With HSE06+SOC, we obtain for hole-type charge carriers in C₂H₄N₈O₂Rb₂ [No. 14] a S at carrier concentration 1e+18 cm⁻³ and T = 300 K of 725 μV K⁻¹, a S at carrier concentration 1e+19 cm⁻³ and T = 300 K of 526 μV K⁻¹, a S at carrier concentration 1e+20 cm⁻³ and T = 300 K of 327 μV K⁻¹ and a S at carrier concentration 1e+21 cm⁻³ and T = 300 K of 117 μV K⁻¹. With HSE06+SOC, we obtain for hole-type charge carriers in HP-bismuth trioxide a S at carrier concentration 1e+18 cm⁻³ and T = 300 K of 634 μV K⁻¹, a S at carrier concentration 1e+19 cm⁻³ and T = 300 K of 436 μV K⁻¹, a S at carrier concentration 1e+20 cm⁻³ and T = 300 K of 247 μV K⁻¹ and a S at carrier concentration 1e+21 cm⁻³ and T = 300 K of 84 μV K⁻¹. With r2SCAN+SOC, we obtain for electrons in the conduction band of elemental silicon (Si) [No. 206] (remark: The undoped crystal's own electrons and holes change the coefficient by 10 μV/K or more up to 10²⁰ per cm³ at 300 K, up to 10²⁰ at 600 K and up to 10²⁰ at 900 K, and the second set's often at heavier doping and lower temperature too. Those values hang on the overlap, and on giving electrons and holes the same relaxation time. r2SCAN can close a real gap. HSE06 gives these bands no gap) a S at carrier concentration 1e+18 cm⁻³ and T = 300 K of -21 μV K⁻¹, a S at carrier concentration 1e+19 cm⁻³ and T = 300 K of -25 μV K⁻¹, a S at carrier concentration 1e+20 cm⁻³ and T = 300 K of -33 μV K⁻¹ and a S at carrier concentration 1e+21 cm⁻³ and T = 300 K of -82 μV K⁻¹. With HSE06+SOC, we obtain for hole-type charge carriers in indium triphosphide (InP₃) [No. 166] a S at carrier concentration 1e+18 cm⁻³ and T = 300 K of 6 μV K⁻¹, a S at carrier concentration 1e+19 cm⁻³ and T = 300 K of 6 μV K⁻¹, a S at carrier concentration 1e+20 cm⁻³ and T = 300 K of 8 μV K⁻¹ and a S at carrier concentration 1e+21 cm⁻³ and T = 300 K of 28 μV K⁻¹. Calculations on electrons in the conduction band of BiCuO₂ [No. 12] with HSE06+SOC yield a S at carrier concentration 1e+18 cm⁻³ and T = 300 K of -391 μV K⁻¹, a S at carrier concentration 1e+19 cm⁻³ and T = 300 K of -202 μV K⁻¹ and a S at carrier concentration 1e+20 cm⁻³ and T = 300 K of -63 μV K⁻¹. Calculations on hole-type charge carriers in GaAlSbAs [No. 160] with r2SCAN+SOC (remark: The undoped crystal's own electrons and holes change the coefficient by 10 μV/K or more up to 10¹⁹ per cm³ at 300 K, up to 10¹⁹ at 600 K and up to 10²⁰ at 900 K, and the second set's often at heavier doping and lower temperature too. Those values, of which some even have their sign reversed, hang on the gap, and on giving electrons and holes the same relaxation time. r2SCAN usually makes a gap too narrow. HSE06 gives these bands a gap of 0.04 eV) yield a S at carrier concentration 1e+18 cm⁻³ and T = 300 K of 3 μV K⁻¹, a S at carrier concentration 1e+19 cm⁻³ and T = 300 K of 125 μV K⁻¹, a S at carrier concentration 1e+20 cm⁻³ and T = 300 K of 68 μV K⁻¹ and a S at carrier concentration 1e+21 cm⁻³ and T = 300 K of 27 μV K⁻¹. With HSE06+SOC, we obtain for hole-type charge carriers in LaY₁₅O₂₄ [No. 5] (remark: The holes are so heavy that they may hop rather than move in bands, which the calculation assumes) a S at carrier concentration 1e+18 cm⁻³ and T = 300 K of 725 μV K⁻¹, a S at carrier concentration 1e+19 cm⁻³ and T = 300 K of 527 μV K⁻¹, a S at carrier concentration 1e+20 cm⁻³ and T = 300 K of 329 μV K⁻¹ and a S at carrier concentration 1e+21 cm⁻³ and T = 300 K of 138 μV K⁻¹. With r2SCAN+SOC, we obtain for electrons in Ge4TeSe3 [R3m] (remark: The undoped crystal's own electrons and holes change the coefficient by 10 μV/K or more up to 10¹⁸ per cm³ at 300 K, up to 10¹⁹ at 600 K and up to 10²⁰ at 900 K, and the second set's often at heavier doping and lower temperature too. Those values hang on the gap, and on giving electrons and holes the same relaxation time. r2SCAN usually makes a gap too narrow. HSE06 gives these bands a gap of 0.21 eV) a S at carrier concentration 1e+18 cm⁻³ and T = 300 K of -203 μV K⁻¹, a S at carrier concentration 1e+19 cm⁻³ and T = 300 K of -185 μV K⁻¹, a S at carrier concentration 1e+20 cm⁻³ and T = 300 K of -65 μV K⁻¹ and a S at carrier concentration 1e+21 cm⁻³ and T = 300 K of -33 μV K⁻¹. With r2SCAN+SOC, we obtain for electrons in the conduction band of BaAg₂TiSe₃S [No. 1] (remark: The undoped crystal's own electrons and holes change the coefficient by 10 μV/K or more up to 10¹⁸ per cm³ at 600 K and up to 10¹⁹ at 900 K, and the second set's often at heavier doping and lower temperature too. Those values, of which some even have their sign reversed, hang on the gap, and on giving electrons and holes the same relaxation time. r2SCAN usually makes a gap too narrow. HSE06 gives these bands a gap of 1.33 eV) a S at carrier concentration 1e+18 cm⁻³ and T = 300 K of -583 μV K⁻¹, a S at carrier concentration 1e+19 cm⁻³ and T = 300 K of -386 μV K⁻¹, a S at carrier concentration 1e+20 cm⁻³ and T = 300 K of -196 μV K⁻¹ and a S at carrier concentration 1e+21 cm⁻³ and T = 300 K of -73 μV K⁻¹. With HSE06, we obtain for electrons in the conduction band of trigonal dysprosium(III) hydride a S at carrier concentration 1e+18 cm⁻³ and T = 300 K of -370 μV K⁻¹, a S at carrier concentration 1e+19 cm⁻³ and T = 300 K of -190 μV K⁻¹ and a S at carrier concentration 1e+20 cm⁻³ and T = 300 K of -57 μV K⁻¹. With HSE06+SOC, we obtain for electrons in the conduction band of Y₂TiSnO₇ [No. 74] a S at carrier concentration 1e+18 cm⁻³ and T = 300 K of -562 μV K⁻¹, a S at carrier concentration 1e+19 cm⁻³ and T = 300 K of -365 μV K⁻¹, a S at carrier concentration 1e+20 cm⁻³ and T = 300 K of -180 μV K⁻¹ and a S at carrier concentration 1e+21 cm⁻³ and T = 300 K of -63 μV K⁻¹. Calculations on hole-type charge carriers in BaSr₂Ti₂O₇ [No. 139] with r2SCAN+SOC yield a S at carrier concentration 1e+18 cm⁻³ and T = 300 K of 617 μV K⁻¹, a S at carrier concentration 1e+19 cm⁻³ and T = 300 K of 420 μV K⁻¹, a S at carrier concentration 1e+20 cm⁻³ and T = 300 K of 232 μV K⁻¹ and a S at carrier concentration 1e+21 cm⁻³ and T = 300 K of 112 μV K⁻¹.